Computed values

1. InSbSe3 (Pnma, no. 62): r²SCAN+rVV10 shifted to the HSE06 gap long-wavelength index of refraction 3.30, ε_∞ 10.9, index of refraction at 589 nm 4.14, zero-frequency electronic birefringence Δn(0) 0.193, double refraction for 589 nm light 0.513, direct-transition absorption onset at α = 1 × 10⁴ cm⁻¹ 1.79 eV
2. Ba4KB3N6 (Im-3m, no. 229): r²SCAN shifted to the HSE06 gap long-wavelength index of refraction 2.00, ε_∞ 4.02, index of refraction at 589 nm 2.07, Abbe value 20, direct-transition absorption onset at α = 1 × 10⁴ cm⁻¹ 3.67 eV, computed absorption edge offset above E_g 0.59 eV
3. GaAcSrS4 (P21/m, no. 11): r²SCAN+rVV10 shifted to the HSE06 gap long-wavelength index of refraction 2.29, ε_∞ 5.24, index of refraction at 589 nm 2.38, zero-frequency electronic birefringence Δn(0) 0.055, double refraction for 589 nm light 0.055, Abbe value 19